{"formula": "Fe2GeO5", "sg": "No. 141", "xc": "r²SCAN+U", "magnetic moment [μB per formula unit]": 0.00}
{"formula": "GaZnCo2", "sg": "No. 139", "xc": "DFT (r2SCAN)", "magnetic moment [μB per formula unit]": 0.00}
{"formula": "IrO2", "sg": "Pbcn", "xc": "DFT (PBEsol)", "magnetic moment [μB per formula unit]": 0.00}
{"formula": "NiNa3O3", "sg": "No. 9", "xc": "DFT (r2SCAN)", "magnetic moment [μB per formula unit]": 0.00}
{"formula": "V2WS4Se2", "sg": "No. 156", "xc": "r²SCAN+rVV10", "magnetic moment [μB per formula unit]": 1.94}
{"formula": "TcReB4", "sg": "No. 51", "xc": "DFT (r2SCAN)", "magnetic moment [μB per formula unit]": 0.00}
{"formula": "InAuY", "sg": "No. 189", "xc": "DFT (r2SCAN)", "magnetic moment [μB per formula unit]": 0.00}
{"formula": "NaCrTe2", "sg": "R-3m", "xc": "hybrid DFT (HSE06)", "remark": "other calculations of this phase find no net moment", "magnetic moment [μB per formula unit]": 3.0}